Simulation summary

* tetragonal TlCuMgTe2 (I-4m2, #119): r²SCAN+rVV10 mass density 6.61 g/cm^3, formation energy with respect to competing phases 49 meV atom⁻¹, cohesive energy of the solid 3.15 eV/atom
* monoclinic TaPt6Sb (P21/m, #11): r2SCAN mass density 18.84 g/cm^3, formation energy with respect to competing phases 112 meV atom⁻¹, cohesive energy of the solid 6.00 eV/atom, electronic DOS g(EF) 0.48 per eV per atom
* Na5Li3Nb8O24 (R3), no spin: r2SCAN mass density 4.53 g/cm^3, cohesive energy of the solid 5.99 eV/atom
* monoclinic SnO (P21/c, #14): r2SCAN mass density 5.46 g/cm^3, formation energy with respect to competing phases 44 meV atom⁻¹, cohesive energy of the solid 4.41 eV/atom; vs experimental value: SnO (P4/nmm): density = 6.45 g/cm³ (given as specific gravity), cohesive energy = 837.1 kJ/mol, or 4.338 eV per atom (standard enthalpy of atomisation at 298 K)
* orthorhombic SrGe2B2O8 (Pnma, #62): r2SCAN mass density 4.13 g/cm^3, formation energy with respect to competing phases 6 meV atom⁻¹, cohesive energy of the solid 5.85 eV/atom
* Li2MgZn (F-43m): r2SCAN mass density 2.50 g/cm^3, formation energy with respect to competing phases 15 meV atom⁻¹, cohesive energy of the solid 1.70 eV/atom, electronic DOS g(EF) 0.35 per eV per atom
* orthorhombic NiPO4 (Cmcm, #63): r²SCAN+U mass density 4.04 g/cm^3, formation energy with respect to competing phases 118 meV atom⁻¹, electronic DOS g(EF) 0.40 per eV per atom
* vacancy-ordered double perovskite K2SnBr6 (Fm-3m, #225): r²SCAN+rVV10 mass density 3.89 g/cm^3, cohesive energy of the solid 2.92 eV/atom; vs experimental value: K2SnBr6 (phase not stated): density = 3.783 g/cm³
* orthorhombic perovskite NaTaO3 (Pnma, #62): r2SCAN mass density 7.15 g/cm^3, formation energy with respect to competing phases -57 meV atom⁻¹, cohesive energy of the solid 6.41 eV/atom; vs experimental value: density = 7.119 g/cm³ (perovskite type, X-ray cell volume)
* trigonal BiMnTaO6 (P312, #149): r²SCAN+U mass density 7.91 g/cm^3
* rhombohedral LiZr3S6 (R-3, #148): r²SCAN+rVV10 mass density 3.71 g/cm^3, formation energy with respect to competing phases 5 meV atom⁻¹, cohesive energy of the solid 5.61 eV/atom, electronic DOS g(EF) 0.34 per eV per atom
* triclinic Cs4Fe3O6(O2)3 (P-1, #2): r²SCAN+U mass density 3.91 g/cm^3, formation energy with respect to competing phases 52 meV atom⁻¹, electronic DOS g(EF) 0.28 per eV per atom
* orthorhombic CoFeVO4 (Imma, #74): r2SCAN mass density 5.21 g/cm^3, formation energy with respect to competing phases 20 meV atom⁻¹, cohesive energy of the solid 5.53 eV/atom, electronic DOS g(EF) 0.20 per eV per atom
* orthorhombic NaLiSO4 (Pnma, #62): r2SCAN mass density 2.54 g/cm^3, formation energy with respect to competing phases 14 meV atom⁻¹, cohesive energy of the solid 4.42 eV/atom; vs experimental value: NaLiSO4 (hexagonal, P31c): density = 2.54 g/cm³
* chalcopyrite ZnSnAs2: r2SCAN mass density 5.48 g/cm^3, formation energy with respect to competing phases -93 meV atom⁻¹, cohesive energy of the solid 2.86 eV/atom; vs experimental value: density = 5.53 g/cm³ (298 K, pycnometry)
* cubic YRhH3 (Pm-3m, #221): PBEsol mass density 6.81 g/cm^3, electronic DOS g(EF) 0.33 per eV per atom
* hexagonal YbZnPb (P63mc, #186): r2SCAN mass density 10.26 g/cm^3, formation energy with respect to competing phases -6 meV atom⁻¹, cohesive energy of the solid 2.58 eV/atom, electronic DOS g(EF) 0.25 per eV per atom
* orthorhombic Tl3MnBr5 (Cmcm, #63): r²SCAN+rVV10 mass density 6.51 g/cm^3, formation energy with respect to competing phases 70 meV atom⁻¹, cohesive energy of the solid 2.98 eV/atom
* monoclinic ScRe3OsSi2 (P2/m, #10): r2SCAN mass density 13.12 g/cm^3, cohesive energy of the solid 6.71 eV/atom, electronic DOS g(EF) 0.433 per eV per atom
* cubic Zn4SeO3 (P-43m, #215): PBEsol mass density 5.748 g/cm^3, average nearest-neighbor distance ⟨dNN⟩ 2.060 angstrom, unit-cell edge length a 4.823 angstrom, mean bond length at the Se site for 4-fold coordination 2.323 angstrom, mean bond length at the O site for 4-fold coordination 2.023 angstrom
* triclinic Na2Si4O9 (P-1, #2): r²SCAN+rVV10 mass density 2.46 g/cm^3, cohesive energy of the solid 5.98 eV/atom; vs experimental value: Na2Si4O9 (ertixiite, Pa-3): density = 2.35 g/cm³
* CsPbF3 (R3c): r²SCAN+rVV10 mass density 6.15 g/cm^3, formation energy with respect to competing phases 8 meV atom⁻¹, cohesive energy of the solid 4.05 eV/atom; vs experimental value: CsPbF3 (Pm-3m): density = 6 g/cm³
* trigonal Sr2Ce4Rh11 (P-3m1, #164): PBE mass density 9.27 g/cm^3, formation energy with respect to competing phases 60 meV atom⁻¹, cohesive energy of the solid 5.44 eV/atom, electronic DOS g(EF) 1.22 per eV per atom
* Cs2NiH6 (P-3m1): r²SCAN+rVV10 mass density 3.73 g/cm^3, formation energy with respect to competing phases 34 meV atom⁻¹, cohesive energy of the solid 2.52 eV/atom